Computed values

tetragonal O3RuSr (I4/mcm)
functional: MACE-MPA-0 (machine-learned potential)
unit cell volume (20 atoms): 251.0 Å³
volume per atom: 12.55 Å³